DFT results

Ru₃Sr₆O₁₄ (P3, trigonal) / HSE / high-frequency relative permittivity: 3.85 / n: 1.96 / optical anisotropy Δn: 0.016 / reflectivity below the band gap: 0.106 / electronic polarizability: 41.5 Å³ per formula unit
TiSc₂Se₄ (C2/m, monoclinic) / r2SCAN shifted to the HSE06 gap / theoretical absorption threshold measured from the band-gap energy: 0.41 eV / direct absorption onset at α = 10 μm⁻¹: 1.52 eV / direct optical absorption coefficient α at λ = 589 nm: 35 per μm / photovoltaic efficiency limit of a 0.5 μm film from direct optical transitions: 20.9 %
Mg2MnHfO6 (R3) / HSE / theoretical minimum direct energy gap: 3.71 eV / theoretical band gap with SOC: 3.61 eV
Mo₄Ti₂Si₅ (C2/c, monoclinic), neutral Ti-on-Si antisite (next to 4 Mo, 2 Si and 4 Ti), calculated in a cell of 44 atoms / HSE / DOS near E_F (about ±0.4 eV): 0.441 states/eV per atom
CaIrGeSi2 (I4mm) / r²SCAN / mean Ca Bader volume: 13.3 Å3 / mean Ir Bader volume: 27.3 Å3 / mean Ge Bader volume: 20.4 Å3 / mean Si Bader volume: 14.4 Å3
GaAlAsSb (Pmm2), (100) surface, 18.8 Å film / r²SCAN / conduction band minimum below the vacuum level: 4.0 eV
Al₄Ti₂C₅ (R-3m, rhombohedral) / r²SCAN / elastic stiffness C11: 393 GPa / elastic stiffness C12: 148 GPa / elastic stiffness C13: 84.8 GPa / elastic stiffness C33: 382 GPa / elastic stiffness C44: 131 GPa / elastic stiffness C14: 15.4 GPa
pyrite-type nickel disulphide (Pa-3, cubic) / HSE / theoretical minimum direct energy gap: 2.49 eV
Ga₈Rh₃Yb₃ (Immm, orthorhombic) / r²SCAN / ratio of absorption cross-section to particle volume for a small sphere suspended in water at wavelengths of 400 to 700 nm: 17 μm²/μm³ / ratio of absorption cross-section to particle volume for a small sphere suspended in water at wavelengths of 700 to 1350 nm: 5.5 μm²/μm³
FePd (iron palladium) (I4₁/amd, tetragonal), ε_biax = -0.5% in the (001) plane / GGA-PBEsol / magnetic moment per atom: 1.6 μ_B/atom; vs observed: unstrained FePd (disordered fcc, Fm-3m): saturation moment per atom = 1.5 μB (298 K, atomically disordered)
Ru₂MoNb₃ (Cmmm, orthorhombic) / GGA-PBEsol / polycrystalline longitudinal sound velocity: 6.050 km/s / transverse sound velocity v_t of the polycrystalline aggregate: 3.002 km/s / Debye temperature (elastic): 400.5 K
GaVO₄ (gallium orthovanadate) (C2/m, monoclinic), n-type carriers / r2SCAN with spin–orbit coupling / largest ratio of power factor to scattering time at 300 K: 40 ×10¹⁰ W/(m K² s) / largest ratio of power factor to scattering time at 600 K: 49 ×10¹⁰ W/(m K² s) / largest ratio of power factor to scattering time at 900 K: 47 ×10¹⁰ W/(m K² s)